Calculated properties

In3AlP4 (space group P-43m), Sn on In's site, in the growth that favours it most / r2SCAN with HSE06 band edges / energy of defect formation with the Fermi level at the gap centre: 0.04 eV
Cd3BeSe4 (space group P-43m, no. 215), vanadium atom occupying a Cd lattice site, growth conditions giving the lowest defect formation energy / r2SCAN+rVV10 with HSE06 band edges / energy of defect formation with the Fermi level at the gap centre: 0.79 eV
orthorhombic diantimony triselenide, Br atom occupying a Se lattice site, Wyckoff position 4c at (0.21, 0.25, 0.31), growth conditions giving the defect its lowest formation energy / r2SCAN+rVV10 with HSE06 band edges / energy of defect formation with the Fermi level at the gap centre: 0.24 eV
Bi2Ge3O9 (space group P63/m, no. 176), F atom occupying an O lattice site, Wyckoff 12i, x = 0.08, y = 0.65, z = 0.6, growth conditions giving the defect its lowest formation energy / r2SCAN with HSE06 band edges / energy of defect formation with the Fermi level at the gap centre: 0.49 eV